First-principles data

Formula & Symmetry & Case & Theory & Remark & Energy of H2's fragments side by side in r2SCAN [eV] \\
\hline
intermetallic ScIn & #123 & (110) slab & DFT-r2SCAN & on (110), next to In and Sc & 0.08 \\